First-principles data

Hg2S2O7 in C2/c; r2SCAN+rVV10; unit-cell volume (44 atoms) 654.3 Å³
TiInSb in P4/nmm; r2SCAN+SOC; unit cell volume (6 atoms) 130.8 Å³; volume per atom 21.80 Å³
AgZrZnSn in Pmmm; DFT (r2SCAN); cell volume V (4 atoms) 76.30 Å³
Mg3Y in Pm-3m; DFT (LDA); unit cell volume (Z = 1) 94.95 Å³
ZnSiN₂ (zinc silicon nitride) in P3m1; DFT (LDA); cell volume 40.60 Å³; number of formula units Z 1
Ga₃AsN₂ in P3m1; hybrid DFT (HSE06); unit cell volume 88.32 Å³; number of atoms in the cell 6
Ag₂ReCl₆ (silver hexachlororhenate) in R3̄; r2SCAN+rVV10; unit cell volume (hexagonal axes) 607.5 Å³; number of formula units Z 3
Pt₄CuSb₃ in C2; r2SCAN+rVV10; cell volume V 631.7 Å³; number of formula units Z 4
SrCu₂Zn in R3̄m; DFT (r2SCAN); unit-cell volume (hexagonal axes) 247.2 Å³; number of formula units Z 3; volume per atom 20.60 Å³
spinel Y₂MgS₄; PET-OMat-S+D3(BJ) (machine-learned potential); volume of the unit cell 1347 Å³; number of formula units Z 8
CoNiCu₄ in Cm; MACE-MPA-0 (machine-learned potential); unit-cell volume 139.4 Å³; number of atoms in the cell 12
MgSiAsP in I2₁2₁2₁; DFT (r2SCAN); unit cell volume (Z = 4) 353.1 Å³
Ni₃Ru₂Os₂O₁₂ in C2/m; DFT-PBE; volume of the conventional unit cell 397.5 Å³; number of atoms in the cell 38; volume per atom 10.46 Å³
Sc₂OBr₂ in C2/m; r2SCAN+rVV10; conventional cell volume 432.4 Å³; number of atoms in the cell 20
Ca₂GeS₃ in C2/c; DFT-PBEsol; unit cell volume (Z = 4) 521.5 Å³
Ge₄Ga₄Bi₄SeS₃ in P3m1; HSE06+D3; unit cell volume 443.4 Å³; number of formula units Z 1
BAlN₂ in P3m1; DFT-PBE; conventional cell volume (4 atoms) 33.39 Å³
AlB₅P₆ in Amm2; PBE+D3(BJ); conventional cell volume 390.2 Å³; number of atoms in the cell 24
ZrGeO₄ (zirconium germanate) in P2₁; DFT-PBE; cell volume V (12 atoms) 131.6 Å³; volume per atom 10.97 Å³
ZrTi2W3N6 in P3m1; DFT (r2SCAN); conventional cell volume 123.6 Å³; number of atoms in the cell 12
AuGa in Pnma; HISS (remark: doubtful: it relaxed to a cell whose proportions differ from the given one's by over 8%); unit-cell volume 140.1 Å³; number of formula units Z 4
Li₂RhGa in F4̄3m; hybrid DFT (HSE06); volume of the conventional unit cell 209.9 Å³; number of formula units Z 4; volume per atom 13.12 Å³
BaZn₉Al₄ in I4/mcm; DFT (r2SCAN); unit cell volume (56 atoms) 953.1 Å³
BaSrCrAmO₆ in C2/c; r2SCAN+U; cell volume V 548.4 Å³; number of formula units Z 4